Crystal; Space group; System; Method; Result
C16H10AgClN2O4; Pc, monoclinic; (010) surface plane, top layer O, then 2 H (out of C2H2N2), 2 C (out of C2H), ClO (out of C2H2ClO), C2H2O2, C2H2 (out of C2H2ClO), H (out of C2H), H, AgC2, 2 C, C2N2 (out of C2H2N2) and CH2; r²SCAN+rVV10; perpendicular relaxation of the outermost oxygen atoms away from the slab's central plane 0.18 Å
zinc beryllium selenide ZnBeSe2; Pmn2_1, orthorhombic; -; r²SCAN shifted to the HSE06 gap; "n_∞ 2.41; ion-clamped dielectric constant 5.79; optical constant n at 589 nm 2.51; double refraction at long wavelengths 0.037; birefringence Δn at 589 nm 0.042; Abbe's number 18"
Cr-Ru-Zn compound CrRu2Zn; P4/mmm, tetragonal; -; r2SCAN meta-GGA; "CIE 1976 lightness 83; a* 4; b* -1; C*_ab 4"
AgSbO3/KTa0.5Sb0.5O3 on AgSbO3(001); -; -; a dielectric-dependent hybrid + spin-orbit coupling; "VBO (first layer relative to the second layer) 1.285 eV; theoretical bandgap of the first layer 1.001 eV; theoretical bandgap of the second layer 5.495 eV"
Fe-Ni-Pd compound Fe2NiPd; P4/mmm, tetragonal; -; r2SCAN meta-GGA; "shear modulus μ 75.3 GPa; modulus of elasticity in tension 199 GPa; Poisson's ratio σ 0.32; ρ 9.22 g/cm^3; bulk modulus 183 GPa; universal anisotropy index (5G_V/G_R + K_V/K_R − 6) 1.6"
SrSnO3; Imma; electrons; r²SCAN + spin-orbit coupling; "maximum power factor per unit relaxation time (PF/τ) at 300 K 2.4 ×10¹⁰ W/(m K² s); maximum power factor per unit relaxation time (PF/τ) at 600 K 6.7 ×10¹⁰ W/(m K² s); maximum power factor per unit relaxation time (PF/τ) at 900 K 12 ×10¹⁰ W/(m K² s)"
Sc-Hf-Ga compound ScHfGa2; P4/mmm, tetragonal; -; r2SCAN meta-GGA; "V_zz(Sc) 0.12 ×10²¹ V/m²; Sc quadrupolar asymmetry parameter η_Q 0.00; magnitude of the Sc quadrupole coupling constant 0.655 MHz; highest Sc NQR frequency 0.140 MHz; V_zz(Hf) 11.0 ×10²¹ V/m²; Hf quadrupolar asymmetry parameter η_Q 0.00"
potassium silver palladium fluoride K2AgPdF6; Fm-3m, cubic; -; r2SCAN meta-GGA; "unscreened plasma frequency 2.01 eV; RMS Fermi velocity 4.45 ×10⁵ m/s; λ × ρ_0 57.6 ×10⁻¹⁶ Ω m²; charge-current spin polarization P_j 100 %"